When Au3CeLa2Te3 (No. 189) is calculated with DFT (PBE), the magnetization M is 0.0 μ_B/atom.
When ScTmS3 (No. 62) is calculated with DFT (PBE) (remark: 4f moments left out), the magnetization M is 0.0 μ_B/atom.